According to SevenNet-l3i5 (machine-learned potential), ordered Zr0.5Ti0.5O2 (P2/c, No. 13) (-3% biaxial strain in the (010) plane) has an energy relative to the unstrained cell of 24.33 meV/atom and a mean in-plane stress, positive in tension of -11.83 GPa.

According to OFR2, rock-salt tin monotelluride (-1.6% uniaxial strain along [001]) has an energy relative to the unstrained cell of 3.172 meV/atom and a uniaxial stress, positive in tension of -2.229 GPa.